First-principles data

Crystal; Symmetry; Method; Result
K2GaCl4F; P4/mmm, No. 123; r²SCAN+rVV10; "volume of the unit cell 196.6 Å³; number of atoms in the cell 8"
Ta6RhSe2; I4/mmm, No. 139; r²SCAN+rVV10; volume of the unit cell (18 atoms) 327.2 Å³
nickel carbide (Ni3C); R-3c, No. 167; DFT-PBEsol; "volume of the unit cell (hexagonal axes) 227.5 Å³; number of formula units Z 6"
Ag2ZnSnS2Se2; Fmm2; DFT-r2SCAN; volume of the unit cell (32 atoms) 785.9 Å³
PdAg; P4/nmm, No. 129; DFT-PBEsol; volume of the unit cell (4 atoms) 62.04 Å³
Ti2ZnO; Cmcm, No. 63; DFT-r2SCAN; "volume of the unit cell 200.7 Å³; number of formula units Z 4; volume per atom 12.54 Å³"
Fr2Li3I2Br3; C2/m, No. 12; DFT-PBEsol; "volume of the unit cell 675.9 Å³; number of atoms in the cell 20"
Pd2AgAs; Fm-3m; DFT-PBEsol; "volume of the unit cell 246.8 Å³; number of atoms in the cell 16"
VN; I4/mmm; PET-OMat-S (machine-learned potential); volume of the unit cell (4 atoms) 35.11 Å³
Zn2SnPbSb4; I-4, No. 82; r²SCAN+rVV10; "volume of the unit cell (16 atoms) 507.8 Å³; volume per atom 31.74 Å³"
Sc2FeCuCo4C2; I4/mmm, No. 139; SOGGA; "volume of the unit cell 216.5 Å³; number of atoms in the cell 20; volume per atom 10.82 Å³"
MgPb3Sn2S6; P3m1, No. 156; SG4; "volume of the unit cell 281.5 Å³; number of formula units Z 1; volume per atom 23.46 Å³"
Fe2Co5Pt3; P3m1; SevenNet-0 (machine-learned potential); "volume of the unit cell 128.9 Å³; number of atoms in the cell 10"
Ba2SmMgN3; P-1, No. 2; DFT-r2SCAN; volume of the unit cell (Z = 2) 290.1 Å³
InTiO2; C2/m, No. 12; DFT-HSE06; "volume of the unit cell 113.3 Å³; number of formula units Z 2; volume per atom 14.16 Å³"
SiNCl; Pca21; DFT-r2SCAN; volume of the unit cell (12 atoms) 216.5 Å³
Sr2La4Ni7Ru5; C2/m, No. 12; DFT-r2SCAN; "volume of the unit cell (Z = 2) 628.9 Å³; volume per atom 17.47 Å³"
LaCoSn6; P4/mmm, No. 123; BEEF-vdW; "volume of the unit cell 220.0 Å³; number of formula units Z 1"
Rh5AgSn2; Pbam, No. 55; DFT-r2SCAN; "volume of the unit cell 248.8 Å³; number of atoms in the cell 16; volume per atom 15.55 Å³"
Y2CI2; P-3m1; SevenNet-l3i5+D3(BJ) (machine-learned potential); "volume of the unit cell 131.5 Å³; number of atoms in the cell 5"
GaScO3; R3m; DFT-r2SCAN; "volume of the unit cell (hexagonal axes) 174.7 Å³; number of atoms in the cell 15"
cesium hexabromoselenate (Cs2SeBr6); Fm-3m, No. 225; DFT-PBEsol; "volume of the unit cell 1217 Å³; number of atoms in the cell 36"
Hf3WSi2; C2, No. 5; DFT-PBE; volume of the unit cell (24 atoms) 420.0 Å³
IrTe3; P21/c, No. 14; r²SCAN+rVV10; volume of the unit cell (32 atoms) 894.4 Å³